r2SCAN meta-GGA run on Sc4Zr2S9 [P-3c1, no. 165] finished: plasma energy = 0.92 eV, RMS Fermi velocity = 1.62 ×10⁵ m/s, product of electrical resistivity ρ and carrier mean free path λ = 101 ×10⁻¹⁶ Ω m², minimum plasma energy ħω_p = 0.88 eV, largest principal plasma frequency = 1.00 eV, resistivity scaling figure of merit ρλ for the best axis = 100 ×10⁻¹⁶ Ω m²
r²SCAN+rVV10 run on Fr2AmCl6 [I4/mmm, no. 139] finished: main component Vzz of the EFG tensor at Fr = 1.39 ×10²¹ V/m², EFG asymmetry (Fr) = 0.02
r2SCAN meta-GGA run on GaBr2Cl [P1, no. 1] (remark: doubtful: it includes the strain energy of another functional's geometry) finished: formation energy per atom = -1.10 eV atom⁻¹
r2SCAN meta-GGA run on Mn3NiIr4 [Pmmm, no. 47] finished: Im ε_inter at ħω = 3 eV = 26, Im ε_inter at ħω = 5 eV = 6.7
r2SCAN meta-GGA run on MgHf5Ru6 [Immm, no. 71] finished: Hf 5d PDOS at EF (states/eV/Hf atom) = 0.27, Ru 4d PDOS at EF (states/eV/Ru atom) = 0.25
r²SCAN+rVV10 with HSE06 band edges run on cubic magnesium aluminate (100)/rhombohedral cesium oxide (10-14) finished: valence-band edge of MgAl2O4 above that of Cs2O = -4.24 eV, conduction-band edge of MgAl2O4 above that of Cs2O = 0.762 eV
HSE06 hybrid DFT run on CsCu2H3 [Cmcm, no. 63] finished: theoretical band gap Eg = 2.64 eV
r²SCAN+rVV10 run on HAsTeO5 [P21/c] finished: effective mass of electrons = 0.92 m_e
r2SCAN meta-GGA run on VMn3Ru4 [Pmmm, no. 47] finished: N(EF) = 0.52 per eV per atom
r²SCAN+rVV10 run on Cs3Rb5(SeH)4I4 [R3m] finished: B0 = 11 GPa
r2SCAN meta-GGA run on dihafnium nitride (Hf2N) [Pnnm, no. 58] finished: volume per atom = 15.3 Å^3/atom
PBEsol+D3(BJ) run on Ca2H2BrI [P4mm, no. 99] (remark: doubtful: it relaxed to a cell whose proportions differ from the given one's by over 8%) finished: theoretical band gap Eg = 3.02 eV
HSE06 hybrid DFT run on quartz (silica) [P3_221, no. 154], Mg_Si-Sn_Si (remark: the host may rearrange around Mg_Si–Sn_Si(+2)) finished: metastable charge-state transition level (+/2+) referenced to the VBM = 0.38 eV, metastable charge-state transition level (+/2+) under the CBM = 7.40 eV
r2SCAN meta-GGA run on Ba2RuIrO6 [R-3m, no. 166] finished: average spin moment per Ru atom including induced moments = 2.64 Bohr magnetons
r2SCAN meta-GGA run on KZn4As2P [P4/mmm, no. 123] finished: main component Vzz of the EFG tensor at P = -0.45 ×10²¹ V/m², EFG asymmetry (P) = 0.00
r²SCAN+rVV10 run on C20H11NO2 [C2/c, no. 15] finished: energy above the convex hull = 202 meV/atom, E_coh = 5.67 eV atom⁻¹, ρ = 1.57 g/cc
r2SCAN meta-GGA run on Sc2Zr5O13 [P1, no. 1] finished: net spin moment = 0.00 Bohr magnetons per atom
r2SCAN meta-GGA run on Fr2KAm2Si4O14 [Cmmm, no. 65] finished: mean Bader basin volume V_Bader of Fr = 38.4 Å3, mean Bader basin volume V_Bader of K = 17.8 Å3, mean Bader basin volume V_Bader of Am = 15.3 Å3, mean Bader basin volume V_Bader of Si = 2.8 Å3, mean Bader basin volume V_Bader of O = 16.8 Å3
r2SCAN meta-GGA run on Hf3Fe2Ru [P4/mmm, no. 123] finished: reflectance at a wavelength of 450 nm = 51 %, reflectance at a wavelength of 550 nm = 47 %, reflectance at a wavelength of 633 nm = 48 %, reflectance at a wavelength of 650 nm = 48 %
r2SCAN meta-GGA run on Mg4IrCuIn2 [P-6m2, no. 187] finished: ρ = 6.255 g/cc, avg. NN distance rNN = 2.712 Å, cell parameter a = 4.578 Å, lattice constant c = 8.522 Å, ⟨d⟩ from the Cu site to its 11 NNs = 2.904 Å
r2SCAN meta-GGA run on VFe5Al4 [P4/mmm] finished: V 3d PDOS at EF (states/eV/V atom) = 0.10, Fe 3d PDOS at EF (states/eV/Fe atom) = 0.46, Al 3p PDOS at EF (states/eV/Al atom) = 0.078
r2SCAN meta-GGA run on HfCuAgZn [F-43m, no. 216] finished: N(EF) = 0.34 per eV per atom
HSE06 hybrid DFT run on Mg2HfS4 [Cmmm, no. 65] finished: theoretical band gap Eg = 2.42 eV
r2SCAN meta-GGA run on Ba4Y3LuO10 [Cm, no. 8], -2% biaxial strain in the (010) plane (remark: without LO-TO splitting) finished: ω_max(Γ) = 697 cm^-1